At the DFT-PBEsol level, BaW2O6 (#12) shows a unit cell volume (Z = 2) of 269.3 Å³.
At the DFT (r2SCAN) level, MgZrGa2 (#123) shows a unit cell volume of 71.28 Å³ and a number of atoms in the cell of 4.
At the DFT-PBEsol level, NaCl-type DySe shows a unit cell volume (Z = 4) of 191.0 Å³.
At the MACE-MPA-0 (machine-learned potential) level, cubic perovskite SrRuO3 shows a unit cell volume of 63.10 Å³ and a number of atoms in the cell of 5.